DFT results

Ag$_{5}$Cu$_{4}$ (I4/mmm, No. 139) by r2SCAN → unit-cell volume 264.7 Å³, number of atoms in the cell 18, volume per atom 14.71 Å³